According to HSE, Ga<sub>5</sub>P<sub>3</sub>Se<sub>3</sub> in Pmm2, no. 25 has a cell volume of 248.0 Å³, a number of formula units Z of 1 and a volume per atom of 22.55 Å³.
According to GGA-PBEsol, FeBi in Cmcm, no. 63 (remark: not the ground state) has a volume of the unit cell of 154.5 Å³ and a number of atoms in the cell of 8.
At the SevenNet-l3i5 (machine-learned potential) level, IrInO<sub>4</sub> in P2/c, no. 13 shows a volume of the unit cell (12 atoms) of 146.3 Å³.
At the SevenNet-0+D3(BJ) (machine-learned potential) level, YScCu<sub>2</sub>O<sub>2</sub>S<sub>2</sub> in P4mm, no. 99 shows a cell volume (Z = 1) of 112.3 Å³.
At the r²SCAN+rVV10 level, Ti<sub>2</sub>Se<sub>2</sub>S in R-3m, no. 166 shows a volume of the conventional unit cell (hexagonal axes) of 286.8 Å³ and a number of atoms in the cell of 15.
At the GGA-PBEsol level, Ti<sub>2</sub>Co<sub>3</sub>RhIn<sub>2</sub> in P4/nmm, no. 129 shows a volume of the conventional unit cell (16 atoms) of 222.6 Å³.
According to GGA-PBE, Cu7Al2Ga2 in P-6m2 has a conventional cell volume (Z = 1) of 150.1 Å³ and a volume per atom of 13.64 Å³.
At the GGA-PBEsol level, B2 AlNi in Pm-3m, no. 221 shows a conventional cell volume of 23.45 Å³ and a number of atoms in the cell of 2.